{"formula": "orthorhombic Y-Co-Sn compound Y2CoSn6", "sg": "Cmmm", "xc": "r2SCAN", "reflectance at 450 nm [%]": 51, "reflectance at 550 nm [%]": 55, "reflectance at 633 nm [%]": 57, "reflectance at 650 nm [%]": 57}
{"formula": "orthorhombic magnesium titanium vanadium oxide (MgTiVO4)", "sg": "Imma", "xc": "r2SCAN+U", "shear modulus of elasticity [GPa]": 72, "elastic modulus (E) [GPa]": 191}
{"formula": "rhombohedral cesium gadolinium sulfide (CsGdS2)", "sg": "R-3m", "xc": "r2SCAN", "maximum local spin moment [μ_B]": 6.766}
{"formula": "monoclinic Rb3PuO4(OH)2·H2O", "sg": "P21/c", "xc": "r2SCAN", "energy above the ground-state hull [meV/atom]": 0.0, "cohesive energy Ec [eV atom⁻¹]": 4.13, "crystallographic density Dx [g/cm³]": 4.71, "formation enthalpy with spin-orbit coupling [eV atom⁻¹]": -1.846}
{"formula": "monoclinic Al2Si2O7", "sg": "P21/c", "xc": "PBEsol", "remark": "doubtful", "harmonic mean of the directional hole effective masses [m0]": 3.004}
{"formula": "orthorhombic La3As2S", "sg": "Immm", "xc": "r2SCAN+rVV10", "bulk modulus B [GPa]": 76}
{"formula": "cubic europium chromium fluoride (EuCrF6)", "sg": "Fm-3m", "xc": "r2SCAN+U", "electric field gradient Vzz at Cr [×10²¹ V/m²]": 0.62, "quadrupole asymmetry parameter for chromium": 0.00, "magnitude of the Cr quadrupole coupling constant [MHz]": 2.24, "highest ν_NQR(Cr) [MHz]": 1.12, "electric field gradient Vzz at F [×10²¹ V/m²]": 9.61, "quadrupole asymmetry parameter for fluorine": 0.05}
{"formula": "hexagonal Mg3Sb2S", "sg": "P-6m2", "xc": "rev-vdW-DF2", "net spin moment [Bohr magnetons per atom]": 0.0}
{"formula": "P-43m Cu3VS4(110) on R-3c LaAlO3(10-14)", "xc": "r2SCAN+rVV10 with HSE06 band edges", "valence band offset of the film with respect to the substrate [eV]": 2.08, "conduction band offset of the film with respect to the substrate [eV]": -1.17}
{"formula": "triclinic Ca5Co3Si4O16", "sg": "P-1", "xc": "r2SCAN+U", "depth of the opposite-spin VBM below the overall VBM [eV]": 0.07, "energy of the other spin channel's band edge above the conduction band minimum [eV]": 0.44}
{"formula": "Ba2MnPuS5", "sg": "Cmc21", "xc": "r2SCAN+rVV10", "5p-projected electron count per Ba site in the occupied bands": 6.0, "barycentre of the filled part of the Ba 5p band referenced to the valence band edge Ev [eV]": -12.18, "3d-projected electron count per Mn site in the occupied bands": 5.3, "barycentre of the filled part of the Mn 3d band referenced to the valence band edge Ev [eV]": -2.41, "6d-projected electron count per Pu site in the occupied bands": 2.4, "5f-projected electron count per Pu site in the occupied bands": 5.1}
{"formula": "triclinic magnesium titanium nitride (Mg4TiN4)", "sg": "P-1", "case": "n-type carriers", "xc": "HSE06 + SOC", "900 K Seebeck coefficient when doped to 1e+18 carriers per cubic centimeter [μV K⁻¹]": -544, "900 K Seebeck coefficient when doped to 1e+19 carriers per cubic centimeter [μV K⁻¹]": -348, "900 K Seebeck coefficient when doped to 1e+20 carriers per cubic centimeter [μV K⁻¹]": -165}
{"formula": "trigonal calcium cobalt copper arsenide (Ca3Co2Cu2As4)", "sg": "P-3m1", "xc": "r2SCAN", "Drude plasma energy ħΩ_p [eV]": 2.04, "rms electron group velocity at EF [×10⁵ m/s]": 2.98, "product of electrical resistivity ρ and carrier mean free path λ [×10⁻¹⁶ Ω m²]": 39.7, "ħω_p,min [eV]": 0.30, "maximum plasma energy ħω_p [eV]": 2.49, "product of bulk resistivity and mean free path (ρ0λ) along the optimal axis [×10⁻¹⁶ Ω m²]": 26.8}
{"formula": "glassy NbTiHfOx (Nb:Ti:Hf = 55:24:21)", "xc": "r2SCAN", "remark": "a learned potential made the glass", "εs": 25.407}
{"formula": "rhombohedral Ta2SiC", "sg": "R-3m", "case": "on the lattice of Ta2GaC", "xc": "HSE06", "calculated VBM–CBM gap [eV]": 0.0}
{"formula": "SrCo2V2O8", "sg": "I41cd", "xc": "r2SCAN+U", "average vibrational frequency of the strontium atoms [cm^-1]": 102, "average vibrational frequency of the cobalt atoms [cm^-1]": 205, "average vibrational frequency of the vanadium atoms [cm^-1]": 417, "average vibrational frequency of the oxygen atoms [cm^-1]": 430}